crystal & symmetry & system & method & median mean free path of heat carriers [nm] & median group speed of heat-conducting phonon modes [km s⁻¹] & median lifetime of heat-carrying phonons [ps] \\
\hline
CuMn2(PO4)3 & P-1 & at 300 K & r2SCAN+U & 1.9 & 2.0 & 1.1 \\